GdSO₅H (P2₁/c, monoclinic) / DFT (r2SCAN) / 44 component of the elastic stiffness tensor in Voigt notation: 39.8 GPa / 55 component of the elastic stiffness tensor in Voigt notation: 67.0 GPa / 66 component of the elastic stiffness tensor in Voigt notation: 41.0 GPa / 15 component of the elastic stiffness tensor in Voigt notation: 0.2 GPa / 25 component of the elastic stiffness tensor in Voigt notation: 13.6 GPa / 35 component of the elastic stiffness tensor in Voigt notation: -6.9 GPa
CoSeS (Pmn2₁, orthorhombic) / DFT (r2SCAN) / 11 component of the elastic stiffness tensor in Voigt notation: 175 GPa / 12 component of the elastic stiffness tensor in Voigt notation: 57.9 GPa / 13 component of the elastic stiffness tensor in Voigt notation: 70.1 GPa / 22 component of the elastic stiffness tensor in Voigt notation: 213 GPa / 23 component of the elastic stiffness tensor in Voigt notation: 70.1 GPa / 33 component of the elastic stiffness tensor in Voigt notation: 199 GPa
AgCu₇ (C2/m, monoclinic) / DFT (r2SCAN) / 11 component of the elastic stiffness tensor in Voigt notation: 184 GPa / 12 component of the elastic stiffness tensor in Voigt notation: 139 GPa / 13 component of the elastic stiffness tensor in Voigt notation: 129 GPa / 22 component of the elastic stiffness tensor in Voigt notation: 222 GPa / 23 component of the elastic stiffness tensor in Voigt notation: 100 GPa / 33 component of the elastic stiffness tensor in Voigt notation: 221 GPa
TaBaCsS₄ (P2₁/m, monoclinic) / r2SCAN+rVV10 / 46 component of the elastic stiffness tensor in Voigt notation: -2.4 GPa
Zn₂Pt₇Ca₃ (R-3m, rhombohedral) / DFT (r2SCAN) / 11 component of the elastic stiffness tensor in Voigt notation: 235 GPa / 12 component of the elastic stiffness tensor in Voigt notation: 104 GPa / 13 component of the elastic stiffness tensor in Voigt notation: 94.3 GPa / 33 component of the elastic stiffness tensor in Voigt notation: 250 GPa / 44 component of the elastic stiffness tensor in Voigt notation: 46.5 GPa / 14 component of the elastic stiffness tensor in Voigt notation: 9.9 GPa
Au₃O₄ (P2₁/c, monoclinic) / DFT (r2SCAN) / 44 component of the elastic stiffness tensor in Voigt notation: 43.7 GPa / 55 component of the elastic stiffness tensor in Voigt notation: 32.5 GPa / 66 component of the elastic stiffness tensor in Voigt notation: 32.0 GPa / 15 component of the elastic stiffness tensor in Voigt notation: -7.3 GPa / 25 component of the elastic stiffness tensor in Voigt notation: -14.3 GPa / 35 component of the elastic stiffness tensor in Voigt notation: -17.2 GPa
IrInBiO₆ (P-31c, trigonal) / DFT (r2SCAN) / 11 component of the elastic stiffness tensor in Voigt notation: 238 GPa / 12 component of the elastic stiffness tensor in Voigt notation: 121 GPa / 13 component of the elastic stiffness tensor in Voigt notation: 87.0 GPa / 33 component of the elastic stiffness tensor in Voigt notation: 118 GPa / 44 component of the elastic stiffness tensor in Voigt notation: 68.3 GPa / 15 component of the elastic stiffness tensor in Voigt notation: 13.8 GPa
AlAgSiO₄ (I-4, tetragonal) / DFT (r2SCAN) / 16 component of the elastic stiffness tensor in Voigt notation: 0.5 GPa
C4H4AgN3O2 (Pca21) / r2SCAN+rVV10 / 11 component of the elastic stiffness tensor in Voigt notation: 21.2 GPa / 12 component of the elastic stiffness tensor in Voigt notation: 14.6 GPa / 13 component of the elastic stiffness tensor in Voigt notation: 24.0 GPa / 22 component of the elastic stiffness tensor in Voigt notation: 117 GPa / 23 component of the elastic stiffness tensor in Voigt notation: 23.4 GPa / 33 component of the elastic stiffness tensor in Voigt notation: 40.0 GPa
Mg₁₂Nd (I4/mmm, tetragonal) / DFT (r2SCAN) / 11 component of the elastic stiffness tensor in Voigt notation: 94.1 GPa / 12 component of the elastic stiffness tensor in Voigt notation: 8.7 GPa / 13 component of the elastic stiffness tensor in Voigt notation: 21.6 GPa / 33 component of the elastic stiffness tensor in Voigt notation: 75.1 GPa / 44 component of the elastic stiffness tensor in Voigt notation: 32.1 GPa / 66 component of the elastic stiffness tensor in Voigt notation: 25.6 GPa
In₂Mg₃Y (C2/m, monoclinic) / DFT (r2SCAN) / 44 component of the elastic stiffness tensor in Voigt notation: 29.6 GPa / 55 component of the elastic stiffness tensor in Voigt notation: 22.0 GPa / 66 component of the elastic stiffness tensor in Voigt notation: 37.2 GPa / 15 component of the elastic stiffness tensor in Voigt notation: 1.3 GPa / 25 component of the elastic stiffness tensor in Voigt notation: 2.3 GPa / 35 component of the elastic stiffness tensor in Voigt notation: 8.6 GPa
Ga₂CaSe₂S₂ (Cccm, orthorhombic) / DFT (r2SCAN) / 44 component of the elastic stiffness tensor in Voigt notation: 3.1 GPa / 55 component of the elastic stiffness tensor in Voigt notation: 17.6 GPa / 66 component of the elastic stiffness tensor in Voigt notation: 27.9 GPa
Bi2NiSnO6 (P21/c) / r2SCAN+U / 11 component of the elastic stiffness tensor in Voigt notation: 239 GPa / 12 component of the elastic stiffness tensor in Voigt notation: 116 GPa / 13 component of the elastic stiffness tensor in Voigt notation: 118 GPa / 22 component of the elastic stiffness tensor in Voigt notation: 231 GPa / 23 component of the elastic stiffness tensor in Voigt notation: 129 GPa / 33 component of the elastic stiffness tensor in Voigt notation: 240 GPa
Co₃Tb₂Ge₅ (Ibam, orthorhombic) / DFT (r2SCAN) / 11 component of the elastic stiffness tensor in Voigt notation: 220 GPa / 12 component of the elastic stiffness tensor in Voigt notation: 99.8 GPa / 13 component of the elastic stiffness tensor in Voigt notation: 72.0 GPa / 22 component of the elastic stiffness tensor in Voigt notation: 199 GPa / 23 component of the elastic stiffness tensor in Voigt notation: 95.7 GPa / 33 component of the elastic stiffness tensor in Voigt notation: 173 GPa
AlAuMgCa (Cmc2₁, orthorhombic) / DFT (r2SCAN) / 11 component of the elastic stiffness tensor in Voigt notation: 109 GPa / 12 component of the elastic stiffness tensor in Voigt notation: 41.7 GPa / 13 component of the elastic stiffness tensor in Voigt notation: 51.4 GPa / 22 component of the elastic stiffness tensor in Voigt notation: 81.9 GPa / 23 component of the elastic stiffness tensor in Voigt notation: 30.8 GPa / 33 component of the elastic stiffness tensor in Voigt notation: 90.8 GPa
YbMoO4Cl (P-1) / DFT (r2SCAN) / 44 component of the elastic stiffness tensor in Voigt notation: 29.8 GPa / 55 component of the elastic stiffness tensor in Voigt notation: 20.9 GPa / 66 component of the elastic stiffness tensor in Voigt notation: 44.0 GPa / 14 component of the elastic stiffness tensor in Voigt notation: -3.3 GPa / 15 component of the elastic stiffness tensor in Voigt notation: -5.9 GPa / 16 component of the elastic stiffness tensor in Voigt notation: 13.1 GPa
Ru₅Hf₂SiB₂ (P4/mbm, tetragonal) / DFT (r2SCAN) / 11 component of the elastic stiffness tensor in Voigt notation: 462 GPa / 12 component of the elastic stiffness tensor in Voigt notation: 205 GPa / 13 component of the elastic stiffness tensor in Voigt notation: 151 GPa / 33 component of the elastic stiffness tensor in Voigt notation: 497 GPa / 44 component of the elastic stiffness tensor in Voigt notation: 123 GPa / 66 component of the elastic stiffness tensor in Voigt notation: 167 GPa
Ta₆Bi₂O₁₉ (P6₃/mcm, hexagonal) / DFT (r2SCAN) (remark: elastically unstable) / 11 component of the elastic stiffness tensor in Voigt notation: 218 GPa / 12 component of the elastic stiffness tensor in Voigt notation: 285 GPa / 13 component of the elastic stiffness tensor in Voigt notation: 85.6 GPa / 33 component of the elastic stiffness tensor in Voigt notation: 325 GPa / 44 component of the elastic stiffness tensor in Voigt notation: 70.9 GPa
Ga₅CuZr (P4/mmm, tetragonal) / DFT (r2SCAN) / 11 component of the elastic stiffness tensor in Voigt notation: 139 GPa / 12 component of the elastic stiffness tensor in Voigt notation: 60.8 GPa / 13 component of the elastic stiffness tensor in Voigt notation: 88.3 GPa / 33 component of the elastic stiffness tensor in Voigt notation: 137 GPa / 44 component of the elastic stiffness tensor in Voigt notation: 42.1 GPa / 66 component of the elastic stiffness tensor in Voigt notation: 33.2 GPa
MgBa₃Si₂O₈ (P-3, trigonal) / DFT (r2SCAN) / 15 component of the elastic stiffness tensor in Voigt notation: 2.6 GPa
Ti2NiGe2 (C2/m) / DFT (r2SCAN) / 11 component of the elastic stiffness tensor in Voigt notation: 255 GPa / 12 component of the elastic stiffness tensor in Voigt notation: 122 GPa / 13 component of the elastic stiffness tensor in Voigt notation: 81.6 GPa / 22 component of the elastic stiffness tensor in Voigt notation: 228 GPa / 23 component of the elastic stiffness tensor in Voigt notation: 120 GPa / 33 component of the elastic stiffness tensor in Voigt notation: 252 GPa
TiCu5Sn2 (P4/mmm) / DFT (r2SCAN) / 11 component of the elastic stiffness tensor in Voigt notation: 208 GPa / 12 component of the elastic stiffness tensor in Voigt notation: 71.1 GPa / 13 component of the elastic stiffness tensor in Voigt notation: 115 GPa / 33 component of the elastic stiffness tensor in Voigt notation: 149 GPa / 44 component of the elastic stiffness tensor in Voigt notation: 58.7 GPa / 66 component of the elastic stiffness tensor in Voigt notation: 25.1 GPa
thallium(I) hexafluoroarsenate (R-3, rhombohedral) / DFT (r2SCAN) / 11 component of the elastic stiffness tensor in Voigt notation: 36.1 GPa / 12 component of the elastic stiffness tensor in Voigt notation: 12.6 GPa / 13 component of the elastic stiffness tensor in Voigt notation: 10.5 GPa / 33 component of the elastic stiffness tensor in Voigt notation: 42.2 GPa / 44 component of the elastic stiffness tensor in Voigt notation: 4.3 GPa / 14 component of the elastic stiffness tensor in Voigt notation: 1.7 GPa
C₄H₆N₂O₄ (P-1, triclinic) / r2SCAN+rVV10 / 44 component of the elastic stiffness tensor in Voigt notation: 9.2 GPa / 55 component of the elastic stiffness tensor in Voigt notation: 17.8 GPa / 66 component of the elastic stiffness tensor in Voigt notation: 12.5 GPa / 14 component of the elastic stiffness tensor in Voigt notation: -1.6 GPa / 15 component of the elastic stiffness tensor in Voigt notation: -18.4 GPa / 16 component of the elastic stiffness tensor in Voigt notation: 2.9 GPa